{"compound": "CuSr", "space_group": "Pm-3m", "system": "(110) surface", "method": "DFT-r2SCAN", "NH3 adsorption energy ΔE_ads in the molecular state from r2SCAN [eV]": -0.71}
{"compound": "Mg2VO3", "space_group": "P-3m1", "system": "(10-12) surface", "method": "DFT-r2SCAN", "NH3 adsorption energy ΔE_ads in the molecular state from r2SCAN [eV]": -0.86}